Calculated properties

With DFT-r2SCAN, we obtain for Zr2Pd9Sb (space group P4/mmm) a rigidity modulus of 72.4 GPa, a modulus of elasticity of 191 GPa, a Poisson ratio of 0.32, a theoretical density of 10.9 g/cc, a B of 175 GPa and an elastic anisotropy (universal index) of 0.16. Calculations on V2IrPd (space group P4/mmm) with DFT-r2SCAN yield a rigidity modulus of 110 GPa, a modulus of elasticity of 282 GPa, a Poisson ratio of 0.28, a theoretical density of 11.9 g/cc, a B of 213 GPa and an elastic anisotropy (universal index) of 0.81. With DFT-r2SCAN, we obtain for Nb5Al (space group Cmmm) a rigidity modulus of 51.2 GPa, a modulus of elasticity of 139 GPa, a Poisson ratio of 0.36, a theoretical density of 7.71 g/cc, a B of 167 GPa and an elastic anisotropy (universal index) of 0.34. With DFT-r2SCAN, we obtain for ZrNiRhZn (space group I-4m2) a rigidity modulus of 59.2 GPa, a modulus of elasticity of 160 GPa, a Poisson ratio of 0.35, a theoretical density of 9.01 g/cc, a B of 173 GPa and an elastic anisotropy (universal index) of 1.3. With r²SCAN+rVV10, we obtain for C8H12Li2N2O13 (space group P21/m) a rigidity modulus of 15.3 GPa, a modulus of elasticity of 39.4 GPa, a Poisson ratio of 0.28, a theoretical density of 1.85 g/cc, a B of 21.3 GPa and an elastic anisotropy (universal index) of 5.4. Calculations on Bi2CuIrO8 (space group Cmmm) with DFT-r2SCAN yield a rigidity modulus of 60.7 GPa, a modulus of elasticity of 160 GPa, a Poisson ratio of 0.32, a theoretical density of 8.94 g/cc, a B of 142 GPa and an elastic anisotropy (universal index) of 2.6. Calculations on spiroffite (Mn2Te3O8) with r²SCAN+rVV10 yield a rigidity modulus of 26 GPa and a modulus of elasticity of 67 GPa. Calculations on Ba2MnTaO6 (space group P42/mmc) with DFT-r2SCAN yield a rigidity modulus of 79 GPa and a modulus of elasticity of 203 GPa.